DFT results

Q: What does DFT (r2SCAN) give for the Er-V-Ga compound ErV$_{2}$Ga$_{4}$ in I4/mmm?
A: The energy above the hull (EAH) is 0.0 meV atom⁻¹, the DOS at E$_{F}$ is 0.48 per eV per atom, the bare linear specific-heat coefficient γ$_{b}$ is 7.98 mJ/(mol K²), the ρ is 7.96 g/cm^3 and the total magnetic moment without the 4f contribution is 0.00 μB per formula unit.

Q: What does DFT (r2SCAN) give for Hf2IrGe in P21/m?
A: The energy above the hull (EAH) is 24 meV atom⁻¹, the cohesive energy is 6.81 eV/atom, the DOS at E$_{F}$ is 0.66 per eV per atom, the bare linear specific-heat coefficient γ$_{b}$ is 6.20 mJ/(mol K²), the ρ is 13.77 g/cm^3 and the formation energy with SOC is -0.887 eV/atom.

Q: What does DFT (r2SCAN) give for the neodymium rhenium carbide Nd$_{12}$Re$_{5}$C$_{15}$ in P$\bar{6}$2m (remark: 4f levels left out)?
A: The energy above the hull (EAH) is 0.0 meV atom⁻¹, the DOS at E$_{F}$ is 0.21 per eV per atom, the bare linear specific-heat coefficient γ$_{b}$ is 15.4 mJ/(mol K²), the ρ is 8.41 g/cm^3 and the formation energy with SOC is -0.391 eV/atom.

Task: estimate the DFT (r2SCAN) result for the lanthanum palladium platinum silicide LaPdPtSi in P4/nmm.
Answer: energy above the hull (EAH) 105 meV atom⁻¹, cohesive energy 5.60 eV/atom, DOS at E$_{F}$ 0.48 per eV per atom, bare linear specific-heat coefficient γ$_{b}$ 4.48 mJ/(mol K²), ρ 9.48 g/cm^3 and formation energy with SOC -0.974 eV/atom

Task: estimate the DFT (r2SCAN) result for FeCo in P21/m.
Answer: energy above the hull (EAH) 55 meV atom⁻¹, cohesive energy 4.86 eV/atom, DOS at E$_{F}$ 0.45 per eV per atom, bare linear specific-heat coefficient γ$_{b}$ 2.14 mJ/(mol K²) and ρ 8.37 g/cm^3
As measured, FeCo (phase not stated) has a density of 8.3 g/cm³ (Permendur, nominal 50% Co).

Q: What does DFT (r2SCAN) give for the rubidium sodium aluminum fluoride RbNaAlF$_{6}$ in P312?
A: The energy above the hull (EAH) is 125 meV atom⁻¹, the cohesive energy is 4.20 eV/atom, the DOS at E$_{F}$ is 1.30 per eV per atom, the bare linear specific-heat coefficient γ$_{b}$ is 27.54 mJ/(mol K²) and the ρ is 2.68 g/cm^3.

Task: estimate the DFT (r2SCAN) result for Zr4Cr4MnFe3 in Amm2.
Answer: energy above the hull (EAH) 110 meV atom⁻¹, cohesive energy 4.48 eV/atom, DOS at E$_{F}$ 0.66 per eV per atom, bare linear specific-heat coefficient γ$_{b}$ 18.6 mJ/(mol K²) and ρ 6.97 g/cm^3

Task: estimate the DFT (r2SCAN) result for the Mg-Ag-Ga compound Mg$_{4}$Ag$_{2}$Ga$_{5}$ in P2/m.
Answer: energy above the hull (EAH) 47 meV atom⁻¹, cohesive energy 2.55 eV/atom, DOS at E$_{F}$ 0.32 per eV per atom, bare linear specific-heat coefficient γ$_{b}$ 8.1 mJ/(mol K²) and ρ 5.49 g/cm^3

Task: estimate the DFT (r2SCAN) result for the Mg-Ni-Rh compound Mg$_{8}$NiRh$_{2}$ in C2/m.
Answer: energy above the hull (EAH) 53 meV atom⁻¹, cohesive energy 2.89 eV/atom, DOS at E$_{F}$ 0.35 per eV per atom, bare linear specific-heat coefficient γ$_{b}$ 9.0 mJ/(mol K²) and ρ 4.02 g/cm^3

Q: What does DFT (r2SCAN) give for the Y-Ir-Zn compound YIr$_{4}$Zn$_{8}$ in I4/mmm?
A: The energy above the hull (EAH) is 33 meV atom⁻¹, the cohesive energy is 3.81 eV/atom, the DOS at E$_{F}$ is 0.31 per eV per atom, the bare linear specific-heat coefficient γ$_{b}$ is 9.5 mJ/(mol K²), the ρ is 11.39 g/cm^3 and the formation energy with SOC is -0.382 eV/atom.

Q: What does DFT (r2SCAN) give for the Y-Mg-Cu compound Y$_{2}$MgCu$_{2}$ in Cmmm?
A: The energy above the hull (EAH) is 0.0 meV atom⁻¹, the cohesive energy is 3.78 eV/atom, the DOS at E$_{F}$ is 0.72 per eV per atom, the bare linear specific-heat coefficient γ$_{b}$ is 8.55 mJ/(mol K²) and the ρ is 4.99 g/cm^3.

Q: What does DFT (r2SCAN) give for ScRh4CuGa2 in P4/mmm?
A: The energy above the hull (EAH) is 0.0 meV atom⁻¹, the cohesive energy is 5.17 eV/atom, the DOS at E$_{F}$ is 0.37 per eV per atom, the bare linear specific-heat coefficient γ$_{b}$ is 6.88 mJ/(mol K²) and the ρ is 9.86 g/cm^3.

Task: estimate the r²SCAN+rVV10 result for MnCl$_{3}$F$_{4}$ in P$\bar{1}$.
Answer: energy above the hull (EAH) 28 meV atom⁻¹, cohesive energy 3.05 eV/atom, DOS at E$_{F}$ 0.30 per eV per atom, bare linear specific-heat coefficient γ$_{b}$ 5.68 mJ/(mol K²) and ρ 2.71 g/cm^3

Task: estimate the DFT (r2SCAN) result for the Sr-Pd-Zn compound SrPd$_{2}$Zn$_{5}$ in Immm.
Answer: energy above the hull (EAH) 84 meV atom⁻¹, cohesive energy 2.55 eV/atom, DOS at E$_{F}$ 0.42 per eV per atom, bare linear specific-heat coefficient γ$_{b}$ 7.92 mJ/(mol K²) and ρ 7.09 g/cm^3

Task: estimate the DFT (r2SCAN) result for Chevrel-phase HgMo$_{6}$S$_{8}$.
Answer: energy above the hull (EAH) 37 meV atom⁻¹, cohesive energy 4.60 eV/atom, DOS at E$_{F}$ 0.55 per eV per atom, bare linear specific-heat coefficient γ$_{b}$ 19.4 mJ/(mol K²), ρ 6.11 g/cm^3 and formation energy with SOC -0.744 eV/atom

Task: estimate the DFT (r2SCAN) result for the vanadium iron phosphide V$_{5}$Fe$_{4}$P$_{4}$ in I4/m.
Answer: energy above the hull (EAH) 51 meV atom⁻¹, cohesive energy 4.92 eV/atom, DOS at E$_{F}$ 0.42 per eV per atom, bare linear specific-heat coefficient γ$_{b}$ 12.9 mJ/(mol K²) and ρ 6.32 g/cm^3

Task: estimate the DFT (r2SCAN) result for the Li-Mg-Pt compound LiMg$_{2}$Pt$_{5}$ in I4/mmm.
Answer: energy above the hull (EAH) 0.0 meV atom⁻¹, cohesive energy 4.89 eV/atom, DOS at E$_{F}$ 0.56 per eV per atom, bare linear specific-heat coefficient γ$_{b}$ 10.64 mJ/(mol K²), ρ 14.36 g/cm^3 and formation energy with SOC -0.682 eV/atom

Q: What does DFT (r2SCAN) give for the Eu-Pt-Sn compound Eu$_{2}$Pt$_{3}$Sn$_{5}$ in Cmc2$_{1}$?
A: The energy above the hull (EAH) is 0.0 meV atom⁻¹, the cohesive energy is 4.58 eV/atom, the DOS at E$_{F}$ is 0.48 per eV per atom, the bare linear specific-heat coefficient γ$_{b}$ is 11.3 mJ/(mol K²), the ρ is 10.91 g/cm^3 and the formation energy with SOC is -0.794 eV/atom.

Task: estimate the DFT (r2SCAN) result for the Ti-Pd-Zn compound TiPd$_{8}$Zn$_{2}$ in Immm.
Answer: energy above the hull (EAH) 69 meV atom⁻¹, cohesive energy 4.12 eV/atom, DOS at E$_{F}$ 0.36 per eV per atom, bare linear specific-heat coefficient γ$_{b}$ 9.3 mJ/(mol K²) and ρ 10.37 g/cm^3

Q: What does r²SCAN+rVV10 give for Sr$_{6}$Sb$_{2}$AsS in P2$_{1}$/c?
A: The energy above the hull (EAH) is 108 meV atom⁻¹, the cohesive energy is 3.75 eV/atom, the DOS at E$_{F}$ is 0.22 per eV per atom, the bare linear specific-heat coefficient γ$_{b}$ is 5.2 mJ/(mol K²), the ρ is 4.07 g/cm^3 and the formation energy with SOC is -1.407 eV/atom.

Task: estimate the DFT (r2SCAN) result for the Sc-Sn compound Sc$_{5}$Sn in Cmmm.
Answer: energy above the hull (EAH) 39 meV atom⁻¹, cohesive energy 4.20 eV/atom, DOS at E$_{F}$ 0.79 per eV per atom, bare linear specific-heat coefficient γ$_{b}$ 11.16 mJ/(mol K²), ρ 4.01 g/cm^3 and formation energy with SOC -0.300 eV/atom

Task: estimate the DFT (r2SCAN) result for Ce2Rh2Ga in C2/c.
Answer: energy above the hull (EAH) 23 meV atom⁻¹, cohesive energy 5.16 eV/atom, DOS at E$_{F}$ 1.19 per eV per atom, bare linear specific-heat coefficient γ$_{b}$ 14.05 mJ/(mol K²) and ρ 8.83 g/cm^3

Q: What does DFT (r2SCAN) give for the yttrium aluminum germanide Y$_{4}$AlGe$_{8}$ in Pmm2?
A: The energy above the hull (EAH) is 69 meV atom⁻¹, the cohesive energy is 4.51 eV/atom, the DOS at E$_{F}$ is 0.27 per eV per atom, the bare linear specific-heat coefficient γ$_{b}$ is 8.2 mJ/(mol K²) and the ρ is 5.87 g/cm^3.

Task: estimate the DFT (r2SCAN) result for Mn3Ir4Ga in Pmmm.
Answer: energy above the hull (EAH) 40 meV atom⁻¹, cohesive energy 5.58 eV/atom, DOS at E$_{F}$ 0.47 per eV per atom, bare linear specific-heat coefficient γ$_{b}$ 8.96 mJ/(mol K²), ρ 14.98 g/cm^3 and formation energy with SOC -0.430 eV/atom

Q: What does DFT (r2SCAN) give for LaCu9Zn3 in C2/m?
A: The energy above the hull (EAH) is 52 meV atom⁻¹, the cohesive energy is 3.43 eV/atom, the DOS at E$_{F}$ is 0.44 per eV per atom, the bare linear specific-heat coefficient γ$_{b}$ is 13.5 mJ/(mol K²) and the ρ is 8.32 g/cm^3.

Task: estimate the DFT (r2SCAN) result for the lanthanum platinum copper germanide La$_{2}$Pt$_{3}$CuGe$_{4}$ in P$\bar{4}$m2.
Answer: energy above the hull (EAH) 0.0 meV atom⁻¹, cohesive energy 5.37 eV/atom, DOS at E$_{F}$ 0.44 per eV per atom, bare linear specific-heat coefficient γ$_{b}$ 10.4 mJ/(mol K²), ρ 10.51 g/cm^3 and formation energy with SOC -0.925 eV/atom

Task: estimate the DFT (r2SCAN) result for the Ru-Rh-Pt compound RuRh$_{9}$Pt$_{2}$ in P4/mmm.
Answer: energy above the hull (EAH) 7 meV atom⁻¹, cohesive energy 5.57 eV/atom, DOS at E$_{F}$ 1.25 per eV per atom, bare linear specific-heat coefficient γ$_{b}$ 35.4 mJ/(mol K²), ρ 14.06 g/cm^3 and formation energy with SOC -0.019 eV/atom

Task: estimate the DFT (r2SCAN) result for the yttrium aluminum silicide Y$_{3}$AlSi$_{3}$ in Cmcm.
Answer: energy above the hull (EAH) 0.0 meV atom⁻¹, cohesive energy 5.09 eV/atom, DOS at E$_{F}$ 0.46 per eV per atom, bare linear specific-heat coefficient γ$_{b}$ 7.56 mJ/(mol K²) and ρ 4.32 g/cm^3

Q: What does DFT (r2SCAN) give for the La-Au-In-Al compound LaAu$_{2}$InAl in P4/nmm?
A: The energy above the hull (EAH) is 0.0 meV atom⁻¹, the cohesive energy is 4.14 eV/atom, the DOS at E$_{F}$ is 0.58 per eV per atom, the bare linear specific-heat coefficient γ$_{b}$ is 6.85 mJ/(mol K²), the ρ is 10.03 g/cm^3 and the formation energy with SOC is -0.812 eV/atom.

Task: estimate the DFT (r2SCAN) result for Pd2PtCu2 in Cmmm.
Answer: energy above the hull (EAH) 83 meV atom⁻¹, cohesive energy 4.38 eV/atom, DOS at E$_{F}$ 0.72 per eV per atom, bare linear specific-heat coefficient γ$_{b}$ 8.50 mJ/(mol K²), ρ 12.67 g/cm^3 and formation energy with SOC -0.039 eV/atom

Q: What does DFT (r2SCAN) give for HfRuP in Pnma?
A: The energy above the hull (EAH) is 0.0 meV atom⁻¹, the cohesive energy is 6.51 eV/atom, the DOS at E$_{F}$ is 0.59 per eV per atom, the bare linear specific-heat coefficient γ$_{b}$ is 4.20 mJ/(mol K²), the ρ is 11.52 g/cm^3 and the formation energy with SOC is -1.158 eV/atom.

Task: estimate the DFT (r2SCAN) result for the silver palladium selenide AgPd$_{4}$Se$_{8}$ in F$\bar{4}$3m.
Answer: energy above the hull (EAH) 36 meV atom⁻¹, cohesive energy 3.31 eV/atom, DOS at E$_{F}$ 0.45 per eV per atom, bare linear specific-heat coefficient γ$_{b}$ 13.8 mJ/(mol K²) and ρ 6.47 g/cm^3